First-principles data

AFQMC on cohesion (with the RPA's size correction) predicts that MgAs₂ in No. 98 has an atomisation energy per atom calculated with AFQMC of 2.92 eV per atom and a correlation fraction of the cohesive energy (E_coh^corr/E_coh) of 57.6 %. AFQMC on cohesion (with the RPA's size correction) gives cubic Rb₂KGaF₆ an atomisation energy per atom calculated with AFQMC of 4.116 eV per atom and a correlation fraction of the cohesive energy (E_coh^corr/E_coh) of 29 %. AFQMC on cohesion (with the RPA's size correction) predicts that LiNbO3-type MgTiO3 in R3c has an atomisation energy per atom calculated with AFQMC of 6.08 eV per atom and a correlation fraction of the cohesive energy (E_coh^corr/E_coh) of 38 %. AFQMC on cohesion (with the RPA's size correction) predicts that Sr₃SiS₄ in No. 47 has an atomisation energy per atom calculated with AFQMC of 4.47 eV per atom and a correlation fraction of the cohesive energy (E_coh^corr/E_coh) of 35 %.